Calculated properties

Zr6RhZn (space group R-3) was studied in DFT-r2SCAN, where its convex hull distance ΔE_hull equals 84 meV atom⁻¹, its cohesive energy equals 5.36 eV atom⁻¹, its total DOS at the Fermi energy equals 1.09 per eV per atom, its unenhanced Sommerfeld coefficient γ equals 20.56 mJ/(mol K²) and its crystallographic density D_x equals 7.25 g/cm3.
Zr2Rh4In3 (space group C2/m) was studied in DFT-r2SCAN, where its convex hull distance ΔE_hull equals 84 meV atom⁻¹, its cohesive energy equals 5.17 eV atom⁻¹, its total DOS at the Fermi energy equals 0.30 per eV per atom, its unenhanced Sommerfeld coefficient γ equals 6.48 mJ/(mol K²) and its crystallographic density D_x equals 9.88 g/cm3.
Nb3V4Sn2 (space group No. 164) was studied in DFT-r2SCAN, where its convex hull distance ΔE_hull equals 29 meV atom⁻¹, its cohesive energy equals 5.08 eV atom⁻¹, its total DOS at the Fermi energy equals 0.43 per eV per atom, its unenhanced Sommerfeld coefficient γ equals 9.18 mJ/(mol K²), its crystallographic density D_x equals 7.87 g/cm3 and its formation energy per atom including spin-orbit coupling equals -0.139 eV atom⁻¹.
Within DFT-r2SCAN, Mg2Pd3Cu2 (space group No. 12) is found to have a convex hull distance ΔE_hull of 74 meV atom⁻¹, a cohesive energy of 3.77 eV atom⁻¹, a total DOS at the Fermi energy of 0.34 per eV per atom, an unenhanced Sommerfeld coefficient γ of 5.67 mJ/(mol K²) and a crystallographic density D_x of 8.13 g/cm3.
FeNi2Pt (space group No. 139) was studied in DFT-r2SCAN, where its convex hull distance ΔE_hull equals 51 meV atom⁻¹, its cohesive energy equals 5.10 eV atom⁻¹, its total DOS at the Fermi energy equals 0.87 per eV per atom, its unenhanced Sommerfeld coefficient γ equals 8.24 mJ/(mol K²), its crystallographic density D_x equals 12.49 g/cm3 and its formation energy per atom including spin-orbit coupling equals -0.188 eV atom⁻¹.
La2IrPd (space group No. 38) was studied in DFT-r2SCAN, where its convex hull distance ΔE_hull equals 23 meV atom⁻¹, its cohesive energy equals 5.60 eV atom⁻¹, its total DOS at the Fermi energy equals 0.53 per eV per atom, its unenhanced Sommerfeld coefficient γ equals 5.04 mJ/(mol K²), its crystallographic density D_x equals 9.73 g/cm3 and its formation energy per atom including spin-orbit coupling equals -0.808 eV atom⁻¹.
Within DFT-r2SCAN, Au8Zn3In2 (space group No. 65) is found to have a convex hull distance ΔE_hull of 60 meV atom⁻¹, a cohesive energy of 2.96 eV atom⁻¹, a total DOS at the Fermi energy of 0.34 per eV per atom, an unenhanced Sommerfeld coefficient γ of 10.5 mJ/(mol K²), a crystallographic density D_x of 13.33 g/cm3 and a formation energy per atom including spin-orbit coupling of -0.156 eV atom⁻¹.
Within DFT-r2SCAN, Ca3Pd2Al9 (space group No. 71) is found to have a convex hull distance ΔE_hull of 66 meV atom⁻¹, a cohesive energy of 3.84 eV atom⁻¹, a total DOS at the Fermi energy of 0.32 per eV per atom, an unenhanced Sommerfeld coefficient γ of 10.6 mJ/(mol K²) and a crystallographic density D_x of 3.54 g/cm3.
Ca6Au5In (space group No. 65) was studied in DFT-r2SCAN, where its convex hull distance ΔE_hull equals 52 meV atom⁻¹, its cohesive energy equals 3.42 eV atom⁻¹, its total DOS at the Fermi energy equals 0.64 per eV per atom, its unenhanced Sommerfeld coefficient γ equals 18.0 mJ/(mol K²), its crystallographic density D_x equals 7.65 g/cm3 and its formation energy per atom including spin-orbit coupling equals -0.763 eV atom⁻¹.
Within DFT-r2SCAN, tungsten digermanide (WGe2) (space group No. 139) is found to have a convex hull distance ΔE_hull of 127 meV atom⁻¹, a cohesive energy of 5.12 eV atom⁻¹, a total DOS at the Fermi energy of 0.19 per eV per atom, an unenhanced Sommerfeld coefficient γ of 1.38 mJ/(mol K²), a crystallographic density D_x of 12.1 g/cm3 and a formation energy per atom including spin-orbit coupling of 0.148 eV atom⁻¹. As measured, it has a density of 12.1 g/cm³ (MoSi2 type, X-ray density, Ge-rich limit of homogeneity range, X-ray powder diffraction).
VMnCoPt (space group No. 47) was studied in DFT-r2SCAN, where its convex hull distance ΔE_hull equals 56 meV atom⁻¹, its cohesive energy equals 4.99 eV atom⁻¹, its total DOS at the Fermi energy equals 0.53 per eV per atom, its unenhanced Sommerfeld coefficient γ equals 5.04 mJ/(mol K²), its crystallographic density D_x equals 11.19 g/cm3 and its formation energy per atom including spin-orbit coupling equals -0.406 eV atom⁻¹.
Within r2SCAN+rVV10, Rb3PaPu2Se6 (space group No. 12) is found to have a convex hull distance ΔE_hull of 0.0 meV atom⁻¹, a cohesive energy of 4.50 eV atom⁻¹, a total DOS at the Fermi energy of 0.80 per eV per atom, an unenhanced Sommerfeld coefficient γ of 22.6 mJ/(mol K²), a crystallographic density D_x of 6.30 g/cm3 and a formation energy per atom including spin-orbit coupling of -1.730 eV atom⁻¹.